Simulation summary

r2SCAN+U predicts that Ag2FeScO4 (space group P-3m1) (at 300 K) has a lattice contribution to the thermal conductivity parallel to a of 17 W/m-K, a lattice thermal conductivity along [010] of 17 W/m-K and a c-axis lattice thermal conductivity of 24 W/m-K.
r2SCAN predicts that Zn$_{4}$B$_{6}$O$_{12}$Te (space group No. 217) (remark: signs depend on the cell's orientation) has a r41 (electronic contribution) of -0.30 pm/V.